DFT results

Cu2FeBr6 (C2/c) | r2SCAN+U+rVV10 | net spin moment 0.44 μB per atom
Ba2PI (R3m) | r2SCAN meta-GGA | effective mass of electrons 0.61 m_e
Ti3Mn (P4/mmm) | r2SCAN meta-GGA | intraband plasma frequency 3.48 eV | rms band velocity at the Fermi level 2.91 ×10⁵ m/s | electrical resistivity times electron MFP 12.2 ×10⁻¹⁶ Ω m² | minimum plasma frequency 2.56 eV | plasma frequency along the direction where it is highest 3.86 eV | ρλ along the most favorable axis 10.0 ×10⁻¹⁶ Ω m²
CaAg2Si2 (I4/mmm) | r2SCAN meta-GGA (remark: metallic, and in good metals electrons carry most of the heat) | Wiedemann–Franz electronic thermal conductivity at 300 K 81 W/(m·K) | bulk-to-shear modulus ratio 1.90 | P-wave velocity V_P 5.14 km/s | shear wave velocity 2.86 km/s | average acoustic velocity 3.18 km/s | Debye temperature 355 K | minimum lattice thermal conductivity 0.85 W/(m·K)
TbYCuInC (Pmmm), 3 + 3 superlattice | HSE12s | DOS within ~0.4 eV of E_F 0.521 states/eV per atom | spin polarization near E_F 0.11 % | highest spin magnetic moment among all atomic sites 6.043 μB
LiMg2Sc2AsS4 (C2/m), carriers: holes | HSE06 without spin-orbit coupling, at 300 K | valence-band DOS mass m_d* (HSE06 without SOC) 0.86 m_e
melt-quenched amorphous silicon aluminum oxide (Al/(Si+Al) = 0.42) | r2SCAN with HSE06's shift (remark: a learned potential made the glass) | calculated optical band gap E_g from the Tauc plot 6.482 eV | refractive index at 633 nm 1.508
TaGe2 (I4/mmm) | r2SCAN meta-GGA | rigidity modulus 134 GPa | Young's modulus E 316 GPa | negative ratio of transverse to axial strain 0.18 | density 11.2 g/cm^3 | bulk modulus 162 GPa | universal anisotropy factor A_U 0.61 [observed: TaGe2 (CrSi2 type, P6222): density = 11.28 g/cm³ (pycnometric)]
AcMgAgP2 (P3m1) | r2SCAN meta-GGA | E_f -1.01 eV/atom
Rb3AcTh2Te6 (C2/m) | r2SCAN+rVV10 | NN Th–Te separation 3.18 Å | NN Ac–Te separation 3.32 Å | NN Rb–Te separation 3.53 Å
Sc8As4PS3 (R-3m) | r2SCAN meta-GGA | cell volume per atom 19.2 Å^3/atom
defect chalcopyrite MnGa2Se4, -3.6% biaxial (001) strain at constant perpendicular cell length | PET-OMat-S (machine-learned potential) | ΔE vs. the undeformed cell 16.10 meV atom⁻¹ | average in-plane stress (tensile positive) -3.013 GPa
ordered Hg0.5Cd0.5S (Pna21), absolute temperature 300 K | r2SCAN+rVV10 | 3rd-order/2nd-order force ratio in percent for thermal displacements with classical statistics 26 | four-phonon share of heat-carrying phonon scattering in per cent 33 | coherence contribution to lattice thermal conductivity in percent 21
delafossite CuScO2 (R-3m), electrons | HSE06 + SOC | Seebeck coefficient S at T = 900 K and doping concentration 1e+18 cm⁻³ -732 μV/K | Seebeck coefficient S at T = 900 K and doping concentration 1e+19 cm⁻³ -534 μV/K | Seebeck coefficient S at T = 900 K and doping concentration 1e+20 cm⁻³ -338 μV/K | Seebeck coefficient S at T = 900 K and doping concentration 1e+21 cm⁻³ -161 μV/K
HfNb2Si (Cmcm) | r2SCAN meta-GGA | Im ε_inter at ħω = 3 eV 15 | Im ε_inter at ħω = 5 eV 11
CoPSe (Pbca) | HSE06 with spin-orbit coupling where it matters, at 300 K | hole density-of-states effective mass (HSE06) 1.14 m_e | electron density-of-states effective mass (HSE06) 1.34 m_e
Ba6ON2F3 (C2/m) | r2SCAN meta-GGA | intraband plasma frequency 2.64 eV | rms band velocity at the Fermi level 5.37 ×10⁵ m/s | electrical resistivity times electron MFP 38.9 ×10⁻¹⁶ Ω m² | minimum plasma frequency 2.41 eV | plasma frequency along the direction where it is highest 2.88 eV | ρλ along the most favorable axis 32.7 ×10⁻¹⁶ Ω m²
PdV2O6 (C2/c) | HSE06 + SOC | intrinsic conductivity per unit relaxation time (σ/τ) at T = 900 K 2.5e-05 ×10¹⁸ per Ω m s
CuSO4 (Pnma), at 600 K | r2SCAN meta-GGA | frequency at 50% cumulative lattice thermal conductivity for 100 nm grains 68 cm⁻¹ | frequency at 90% cumulative lattice thermal conductivity for 100 nm grains 314 cm⁻¹
Ba2GaNbO6 (P-3m1) | r2SCAN meta-GGA | B_0 149 GPa
SnRuSbO6 (P42nm) | r2SCAN meta-GGA | electron effective mass in the ab plane 0.35 m_e | electron effective mass along c 0.33 m_e
Nb3SiB (Cmcm) | r2SCAN meta-GGA | cell volume per atom 14.9 Å^3/atom
LiAc2MnO6 (Fm-3m) | r2SCAN+U | site-projected magnetic moment of Mn 2.56 μB | site-projected magnetic moment of O -0.15 μB
Y5Co2B6 (R-3m) | r2SCAN meta-GGA | rigidity modulus 77.1 GPa | Young's modulus E 185 GPa | negative ratio of transverse to axial strain 0.20 | density 5.31 g/cm^3 | bulk modulus 101 GPa | universal anisotropy factor A_U 0.57